{"compound": "TaW intermetallic", "space_group": "Cmmm, No. 65", "method": "DFT-r2SCAN", "unit cell volume (4 atoms) [Å³]": 67.13}
{"compound": "LaRhIn3", "space_group": "Pnma", "method": "DFT-r2SCAN", "unit cell volume (20 atoms) [Å³]": 480.4, "volume per atom [Å³]": 24.02}
{"compound": "Na3CmI6", "space_group": "C2, No. 5", "method": "r²SCAN+rVV10", "unit-cell volume (20 atoms) [Å³]": 759.2}
{"compound": "SiPBr", "space_group": "Pmn2_1, No. 31", "method": "r²SCAN+D4", "cell volume (6 atoms) [Å³]": 148.5}
{"compound": "TcMoW2TaO15", "space_group": "P2_1, No. 4", "method": "DFT-r2SCAN", "unit cell volume [Å³]": 574.4, "number of atoms in the cell": 40}
{"compound": "Hf6C5O", "space_group": "C2/m, No. 12", "method": "DFT-r2SCAN", "volume of the unit cell (Z = 2) [Å³]": 297.4}
{"compound": "TiCr2Ni9 intermetallic", "space_group": "I4/mmm, No. 139", "method": "DFT-r2SCAN", "cell volume V [Å³]": 266.4, "number of atoms in the cell": 24}
{"compound": "lutetium indium selenide LuInSe2", "space_group": "R-3m, No. 166", "method": "DFT-PBEsol", "cell volume (hexagonal axes, Z = 3) [Å³]": 314.2}
{"compound": "2H-WTe2", "method": "r²SCAN+rVV10", "cell volume (Z = 2) [Å³]": 154.2}
{"compound": "gold copper oxide AuCuO", "space_group": "Cmcm, No. 63", "method": "MACE-MPA-0 (machine-learned potential)", "remark": "doubtful: it relaxed to a cell whose proportions differ from the given one's by over 8%", "conventional cell volume (Z = 4) [Å³]": 191.9}
{"compound": "CuAu-ordered Ga0.5Al0.5As", "method": "WC", "conventional cell volume (4 atoms) [Å³]": 91.93}
{"compound": "Be", "space_group": "P6_3/mmc, No. 194", "method": "r²SCAN+rVV10", "cell volume [Å³]": 31.56, "number of atoms in the cell": 4}
{"compound": "Ga3As2Sb", "space_group": "Imm2, No. 44", "method": "PET-OMat-S (machine-learned potential)", "unit cell volume (Z = 2) [Å³]": 309.4}
{"compound": "CaZn2N2", "space_group": "P-3m1", "method": "DFT-r2SCAN", "unit cell volume [Å³]": 61.40, "number of formula units Z": 1, "volume per atom [Å³]": 12.28}
{"compound": "manganese gallium germanide MnGaGe", "space_group": "P4/nmm, No. 129", "method": "PET-OMat-S (machine-learned potential)", "volume of the conventional unit cell (Z = 2) [Å³]": 90.91}
{"compound": "InGe2SbTe6", "space_group": "R3, No. 146", "method": "r²SCAN+rVV10", "unit cell volume (hexagonal axes, 30 atoms) [Å³]": 963.3, "volume per atom [Å³]": 32.11}